CaSb2RuO6 [R3], -3% uniaxial strain along [0001] / PBEsol+DMFT / largest long-lived d-shell local moment in the paramagnetic state: 1.703 Bohr magnetons / instantaneous d-shell moment (maximum over sites): 2.037 Bohr magnetons
H₂CoSO₅ [No. 15] / PBEsol+DMFT / largest long-lived d-shell local moment in the paramagnetic state: 2.877 Bohr magnetons / instantaneous d-shell moment (maximum over sites): 2.899 Bohr magnetons
Mn₂Co₄In₅Ga [No. 139] / PBEsol+DMFT / largest long-lived d-shell local moment in the paramagnetic state: 3.124 Bohr magnetons / instantaneous d-shell moment (maximum over sites): 3.351 Bohr magnetons
MoAl [No. 129] / PBEsol+DMFT / largest long-lived d-shell local moment in the paramagnetic state: 0.070 Bohr magnetons / instantaneous d-shell moment (maximum over sites): 1.739 Bohr magnetons / quasiparticle mass enhancement factor m*/mb: 1.082
NbV₂Sb [No. 63] / PBEsol+DMFT / largest long-lived d-shell local moment in the paramagnetic state: 0.363 Bohr magnetons / instantaneous d-shell moment (maximum over sites): 1.935 Bohr magnetons / quasiparticle mass enhancement factor m*/mb: 1.386
CrIr₅ [No. 65], at the lattice parameters of CrCu₅ / PBEsol+DMFT / largest long-lived d-shell local moment in the paramagnetic state: 0.386 Bohr magnetons / instantaneous d-shell moment (maximum over sites): 1.960 Bohr magnetons / quasiparticle mass enhancement factor m*/mb: 1.147
CuCr5Se8 [F-43m], +1.2% biaxial strain in the (001) plane / PBEsol+DMFT / largest long-lived d-shell local moment in the paramagnetic state: 3.917 Bohr magnetons / instantaneous d-shell moment (maximum over sites): 4.068 Bohr magnetons
V5S8 [C2/m], +1.5% biaxial strain in the (100) plane, other dimensions held / PBEsol+DMFT / largest long-lived d-shell local moment in the paramagnetic state: 2.137 Bohr magnetons / instantaneous d-shell moment (maximum over sites): 2.509 Bohr magnetons / quasiparticle mass enhancement factor m*/mb: 2.452